Computed values

compound & symmetry & functional & result \\
\hline
TaMn2 & P63/mmc & LDA & cell volume 148.3 Å³; number of formula units Z 4; volume per atom 12.36 Å³ \\
Pd2Au5Zn5 & #12 & r2SCAN & cell volume (24 atoms) 375.6 Å³ \\
CdInAlO4 & #160 & PBE & cell volume (hexagonal axes) 266.9 Å³; number of atoms in the cell 21 \\
inverse Heusler Fe2NiGa & - & r2SCAN & cell volume (Z = 4) 187.4 Å³ \\
MgAu2I4 & #10 & r2SCAN & cell volume (Z = 1) 266.3 Å³; volume per atom 38.04 Å³ \\
Mg3SeTe2 & #119 & PBEsol+D3 & cell volume 358.6 Å³; number of formula units Z 2 \\
C16H11MnMoO9S2 & P-1 & r²SCAN+rVV10 & cell volume (80 atoms) 944.8 Å³ \\
La3NbO4S3 & Pna21 & r2SCAN & cell volume 799.9 Å³; number of atoms in the cell 44 \\
vacancy-ordered double perovskite Rb2TiCl6 & - & r²SCAN+rVV10 & cell volume 955.1 Å³; number of atoms in the cell 36 \\
K4BeP2 & #166 & HSE06 & cell volume (hexagonal axes, 21 atoms) 678.5 Å³; volume per atom 32.31 Å³ \\
La2CuZn3Ge4 & #115 & r2SCAN & cell volume (10 atoms) 193.5 Å³ \\
LaYPS & #160 & r2SCAN & cell volume (hexagonal axes) 291.9 Å³; number of formula units Z 3; volume per atom 24.32 Å³ \\
CdHfN2 & #156 & r2SCAN & cell volume 54.56 Å³; number of atoms in the cell 4 \\
KS8 & #139 & PBEsol & cell volume 510.5 Å³; number of formula units Z 2 \\
MgSn2F6 & #31 & r2SCAN & cell volume (Z = 2) 278.1 Å³; volume per atom 15.45 Å³ \\
K2PtBr4 & #123 & PBEsol & cell volume 232.0 Å³; number of formula units Z 1 \\